First-principles data

1. CsS$_{3}$ (space group P$\bar{1}$), electrons: r2SCAN with spin–orbit coupling thermopower at 600 K for a doping level of 1e+18 cm⁻³ -675 μV K⁻¹, thermopower at 600 K for a doping level of 1e+19 cm⁻³ -477 μV K⁻¹, thermopower at 600 K for a doping level of 1e+20 cm⁻³ -280 μV K⁻¹, thermopower at 600 K for a doping level of 1e+21 cm⁻³ -106 μV K⁻¹
2. h-yttrium indate, holes: r2SCAN with spin–orbit coupling thermopower at 600 K for a doping level of 1e+18 cm⁻³ 805 μV K⁻¹, thermopower at 600 K for a doping level of 1e+19 cm⁻³ 607 μV K⁻¹, thermopower at 600 K for a doping level of 1e+20 cm⁻³ 409 μV K⁻¹, thermopower at 600 K for a doping level of 1e+21 cm⁻³ 211 μV K⁻¹
3. BeZnSi2P4 (space group I-4), electrons: r2SCAN with spin–orbit coupling thermopower at 600 K for a doping level of 1e+18 cm⁻³ -601 μV K⁻¹, thermopower at 600 K for a doping level of 1e+19 cm⁻³ -403 μV K⁻¹, thermopower at 600 K for a doping level of 1e+20 cm⁻³ -213 μV K⁻¹, thermopower at 600 K for a doping level of 1e+21 cm⁻³ -73 μV K⁻¹
4. Ge$_{2}$Sb$_{2}$Se$_{5}$ (space group P$\bar{3}$m1), electrons: r2SCAN with spin–orbit coupling (remark: The undoped crystal's own electrons and holes change the coefficient by 10 μV/K or more up to 10²⁰ per cm³ at 300 K, up to 10²⁰ at 600 K and up to 10²¹ at 900 K, and the second set's often at heavier doping and lower temperature too. Those values hang on the overlap, and on giving electrons and holes the same relaxation time. r2SCAN can close a real gap. HSE06 gives these bands no gap) thermopower at 600 K for a doping level of 1e+18 cm⁻³ -19 μV K⁻¹, thermopower at 600 K for a doping level of 1e+19 cm⁻³ -23 μV K⁻¹, thermopower at 600 K for a doping level of 1e+20 cm⁻³ -53 μV K⁻¹, thermopower at 600 K for a doping level of 1e+21 cm⁻³ -60 μV K⁻¹